Calculated properties

[r2SCAN+rVV10] MgHgSe2 in Cm: E_f = -0.8 eV/atom
[r2SCAN+U] CaV2O4 in P21/m: E_f = -2.8 eV/atom
[r2SCAN meta-GGA] BaAg2BS4 in I-42m: E_f = -0.9 eV/atom
[HSEsol] LBO (LiB3O5): E_f = -2.6 eV/atom [experiment: formation enthalpy = -1113.7 kcal/mol for Li2B6O10 (polycrystal, 298 K, solution calorimetry)]